DFT results

Formula; Space group; Functional; Remark; Result; experiment
Rb2Nd2NpS6; #12; r²SCAN+rVV10; 4f levels left out; "convex hull distance ΔE_hull 22 meV atom⁻¹; mass per unit volume 4.34 g cm⁻³; net magnetisation without the 4f contribution 0.00 μB per formula unit"; -
indium niobate (InNbO4); #30; r²SCAN; -; "convex hull distance ΔE_hull 24 meV atom⁻¹; cohesive energy 5.85 eV per atom; mass per unit volume 6.19 g cm⁻³"; -
spinel MnIn2O4; -; r²SCAN+U; -; "convex hull distance ΔE_hull 0.0 meV atom⁻¹; mass per unit volume 6.25 g cm⁻³"; -
Tl3BiPa2O9; #164; r²SCAN; -; "convex hull distance ΔE_hull 63 meV atom⁻¹; cohesive energy 5.38 eV per atom; mass per unit volume 9.79 g cm⁻³; formation energy with SOC -2.205 eV per atom"; -
MnFe2(PO4)3; #6; r²SCAN+U; -; "convex hull distance ΔE_hull 8 meV atom⁻¹; mass per unit volume 3.64 g cm⁻³"; -
C8H6N2S3; #14; r²SCAN+rVV10; -; "convex hull distance ΔE_hull 181 meV atom⁻¹; cohesive energy 4.97 eV per atom; mass per unit volume 1.70 g cm⁻³"; -
Tl3Ce3PuS8; #166; r²SCAN+rVV10; -; "convex hull distance ΔE_hull 39 meV atom⁻¹; cohesive energy 4.92 eV per atom; mass per unit volume 5.83 g cm⁻³; formation energy with SOC -1.654 eV per atom"; -
Li4Y3ScTe8; #166; r²SCAN+rVV10; -; "convex hull distance ΔE_hull 10 meV atom⁻¹; cohesive energy 4.22 eV per atom; mass per unit volume 5.08 g cm⁻³; formation energy with SOC -1.480 eV per atom"; -
ordered CaSe0.25S0.75; #123; r²SCAN; -; "convex hull distance ΔE_hull 10 meV atom⁻¹; cohesive energy 4.88 eV per atom; mass per unit volume 2.92 g cm⁻³"; -
Ta2O5; Pmmn; r²SCAN; -; "convex hull distance ΔE_hull 14 meV atom⁻¹; cohesive energy 7.38 eV per atom; mass per unit volume 7.59 g cm⁻³; formation energy with SOC -3.072 eV per atom"; "Ta2O5 (phase not stated): formation enthalpy = -2100 kJ/mol (298 K); Ta2O5 (rhombic): cohesive energy = 7.1745 eV per atom (0 K), density = 8.2 g/cm³"
C8H4FNO2; #14; r²SCAN+rVV10; -; "convex hull distance ΔE_hull 299 meV atom⁻¹; cohesive energy 5.47 eV per atom; mass per unit volume 1.69 g cm⁻³"; -
Fr4KLiGa2F12; #166; r²SCAN; -; "convex hull distance ΔE_hull 0.0 meV atom⁻¹; mass per unit volume 5.93 g cm⁻³; formation energy with SOC -3.056 eV per atom"; -
C28H26Cl6N4Pt; #2; r²SCAN+rVV10; -; "convex hull distance ΔE_hull 183 meV atom⁻¹; cohesive energy 4.93 eV per atom; mass per unit volume 1.92 g cm⁻³; formation energy with SOC -0.162 eV per atom"; -
CsLuS2; #194; r²SCAN+rVV10; -; "convex hull distance ΔE_hull 0.0 meV atom⁻¹; cohesive energy 5.00 eV per atom; mass per unit volume 5.67 g cm⁻³"; -
CsNaNpBr6; #163; r²SCAN+rVV10; -; "convex hull distance ΔE_hull 47 meV atom⁻¹; cohesive energy 3.52 eV per atom; mass per unit volume 3.92 g cm⁻³; formation energy with SOC -1.772 eV per atom"; -
AgInI2; #12; r²SCAN+rVV10; -; "convex hull distance ΔE_hull 84 meV atom⁻¹; cohesive energy 2.54 eV per atom; mass per unit volume 5.37 g cm⁻³; formation energy with SOC -0.341 eV per atom"; -
Cs2Na12Te7; #174; r²SCAN+rVV10; -; "convex hull distance ΔE_hull 0.0 meV atom⁻¹; cohesive energy 2.70 eV per atom; mass per unit volume 3.57 g cm⁻³; formation energy with SOC -1.138 eV per atom"; -
KPb2NpBr8; #10; r²SCAN+rVV10; -; "convex hull distance ΔE_hull 73 meV atom⁻¹; cohesive energy 3.44 eV per atom; mass per unit volume 5.02 g cm⁻³; formation energy with SOC -1.382 eV per atom"; -
CuNi2Ge4O12; #2; r²SCAN+U; -; "convex hull distance ΔE_hull 155 meV atom⁻¹; mass per unit volume 5.14 g cm⁻³"; -
CsTi3O(PO4)(P2O7)2; #8; r²SCAN; -; "convex hull distance ΔE_hull 0.0 meV atom⁻¹; cohesive energy 5.81 eV per atom; mass per unit volume 3.01 g cm⁻³"; -
Na2Cu2Zr3S8; #12; r²SCAN; -; "convex hull distance ΔE_hull 0.0 meV atom⁻¹; cohesive energy 4.87 eV per atom; mass per unit volume 3.78 g cm⁻³"; -
Ca2Hf3O8; #12; r²SCAN; -; "convex hull distance ΔE_hull 62 meV atom⁻¹; cohesive energy 7.16 eV per atom; mass per unit volume 6.75 g cm⁻³; formation energy with SOC -3.624 eV per atom"; -
NdYS3; #62; r²SCAN; 4f levels left out; "convex hull distance ΔE_hull 1 meV atom⁻¹; mass per unit volume 4.80 g cm⁻³"; -
yttrium orthoaluminate (YAlO3); #26; r²SCAN; -; "convex hull distance ΔE_hull 79 meV atom⁻¹; cohesive energy 6.81 eV per atom; mass per unit volume 4.97 g cm⁻³"; YAlO3 (perovskite, Pnma): density = 5.35 g/cm³ (from unit-cell volume)
SrZr4(AsO4)6; #148; r²SCAN; -; "convex hull distance ΔE_hull 0.0 meV atom⁻¹; cohesive energy 5.47 eV per atom; mass per unit volume 3.80 g cm⁻³"; -
Sm3CuSiS7; #173; r²SCAN; 4f levels left out; "convex hull distance ΔE_hull 0.0 meV atom⁻¹; mass per unit volume 5.06 g cm⁻³"; density = 5.143 g/cm³ (hexagonal, calculated from X-ray cell)
Tl3ThF7; #63; r²SCAN; -; "convex hull distance ΔE_hull 0.0 meV atom⁻¹; cohesive energy 4.76 eV per atom; mass per unit volume 8.28 g cm⁻³; formation energy with SOC -3.040 eV per atom"; -
NiGeSe3; #12; r²SCAN+rVV10; -; "convex hull distance ΔE_hull 49 meV atom⁻¹; cohesive energy 3.70 eV per atom; mass per unit volume 5.26 g cm⁻³"; -
Li3Ce2NpSe6; #12; r²SCAN; -; "convex hull distance ΔE_hull 1 meV atom⁻¹; cohesive energy 4.55 eV per atom; mass per unit volume 5.55 g cm⁻³; formation energy with SOC -1.852 eV per atom"; -
Na4Mn2(P2O7)F6; #13; r²SCAN+U; -; "convex hull distance ΔE_hull 0.0 meV atom⁻¹; mass per unit volume 3.20 g cm⁻³"; -
Tl2CaBr4; #55; r²SCAN+rVV10; -; "convex hull distance ΔE_hull 14 meV atom⁻¹; cohesive energy 3.37 eV per atom; mass per unit volume 5.37 g cm⁻³; formation energy with SOC -1.483 eV per atom"; -
Sr2ZrSnO6; #14; r²SCAN; -; "convex hull distance ΔE_hull 0.0 meV atom⁻¹; cohesive energy 6.01 eV per atom; mass per unit volume 5.89 g cm⁻³; formation energy with SOC -3.050 eV per atom"; -